crystal  space group  functional  directionally averaged hole effective mass (harmonic mean) [m_e]
trigonal Mg₈S₅Se₂Te  P3m1  r2SCAN  0.478
rhombohedral Al₇As₄Sb₃  R3  LDA  0.213